We ran r²SCAN on BaIn11Ga [C2/m] and found that its V<sub>zz</sub> at the Ba nucleus is 3.85 ×10²¹ V/m², its EFG asymmetry (Ba) is 0.35, its unsigned quadrupole coupling constant (QCC) of Ba is 21.9 MHz, its highest zero-field quadrupole resonance frequency of the Ba nuclei is 11.2 MHz, its V<sub>zz</sub> at the Ga nucleus is 3.14 ×10²¹ V/m² and its EFG asymmetry (Ga) is 0.12.
When Ca<sub>2</sub>Pt<sub>3</sub>Sn [R-3m] is calculated with r²SCAN, the V<sub>zz</sub> at the Ca nucleus is -0.15 ×10²¹ V/m², the EFG asymmetry (Ca) is 0.00, the unsigned quadrupole coupling constant (QCC) of Ca is 0.150 MHz, the highest zero-field quadrupole resonance frequency of the Ca nuclei is 0.032 MHz, the V<sub>zz</sub> at the Sn nucleus is -1.86 ×10²¹ V/m² and the EFG asymmetry (Sn) is 0.00.
When Ag<sub>2</sub>ZnZr<sub>2</sub>F<sub>14</sub> [C2/m] is calculated with r²SCAN, the V<sub>zz</sub> at the Ag nucleus is -16.6 ×10²¹ V/m², the EFG asymmetry (Ag) is 0.48, the V<sub>zz</sub> at the Zn nucleus is -1.58 ×10²¹ V/m², the EFG asymmetry (Zn) is 0.78, the unsigned quadrupole coupling constant (QCC) of Zn is 4.66 MHz and the highest zero-field quadrupole resonance frequency of the Zn nuclei is 1.28 MHz.
We ran r²SCAN on Sr<sub>6</sub>Mg<sub>2</sub>N [Fm-3m] and found that its V<sub>zz</sub> at the Sr nucleus is -6.61 ×10²¹ V/m², its EFG asymmetry (Sr) is 0.00, its unsigned quadrupole coupling constant (QCC) of Sr is 48.8 MHz, its highest zero-field quadrupole resonance frequency of the Sr nuclei is 8.13 MHz, its V<sub>zz</sub> at the Mg nucleus is 0.00 ×10²¹ V/m² and its V<sub>zz</sub> at the N nucleus is 0.00 ×10²¹ V/m².
We ran r2SCAN+rVV10 on TaSe<sub>3</sub> [Pmmn] and found that its V<sub>zz</sub> at the Ta nucleus is 5.98 ×10²¹ V/m², its EFG asymmetry (Ta) is 0.60, its unsigned quadrupole coupling constant (QCC) of Ta is 458 MHz and its highest zero-field quadrupole resonance frequency of the Ta nuclei is 94.5 MHz.
When Ga<sub>2</sub>SnCl<sub>8</sub> [C2/m] is calculated with r2SCAN+rVV10, the V<sub>zz</sub> at the Ga nucleus is -4.88 ×10²¹ V/m², the EFG asymmetry (Ga) is 0.09, the unsigned quadrupole coupling constant (QCC) of Ga is 20.2 MHz, the highest zero-field quadrupole resonance frequency of the Ga nuclei is 10.1 MHz, the V<sub>zz</sub> at the Sn nucleus is -5.02 ×10²¹ V/m² and the EFG asymmetry (Sn) is 0.83.
When K<sub>3</sub>Bi<sub>2</sub>PuTe<sub>6</sub> [C2/m] is calculated with r2SCAN+rVV10, the V<sub>zz</sub> at the Bi nucleus is -3.79 ×10²¹ V/m², the EFG asymmetry (Bi) is 0.12, the unsigned quadrupole coupling constant (QCC) of Bi is 38.6 MHz and the highest zero-field quadrupole resonance frequency of the Bi nuclei is 6.43 MHz.
We ran r2SCAN+rVV10 on C<sub>14</sub>H<sub>18</sub>N<sub>4</sub>O<sub>12</sub>Zn [P-1] and found that its V<sub>zz</sub> at the Zn nucleus is -4.52 ×10²¹ V/m², its EFG asymmetry (Zn) is 0.43, its unsigned quadrupole coupling constant (QCC) of Zn is 13.3 MHz and its highest zero-field quadrupole resonance frequency of the Zn nuclei is 3.86 MHz.